Simulation summary

With r²SCAN+rVV10 with HSE06 band edges, we obtain for Ge replacing Sb (Ge_Sb) in Ba5Sb4 [Cmce, orthorhombic] (8f site at (0, 0.11, 0.61)) (remark: further charges may be stable) a (0/-) defect level above the top of the valence band of 0.13 eV and a (0/-) defect level below the bottom of the conduction band of 0.60 eV.

Calculations on the orthorhombic Cu2MgSiS4(010)/tetragonal BaTe2(100) heterointerface with r²SCAN+rVV10 with HSE06 band edges yield a valence band step from the substrate to the film of -1.45 eV and a conduction band step from the substrate to the film of 0.58 eV.